When Li1 Np3 O12 Rb4 [I4/mmm] is calculated with r2SCAN+U, the 2p orbital population per O atom (occupied states) is 4.6 and the mean energy of the filled oxygen 2p states measured from the valence band edge is -1.95 eV.